Computed values

Nd2BiO2 (space group I4/mmm) by DFT (PBEsol) → plasma frequency spread Δωp (max − min) 5.01 eV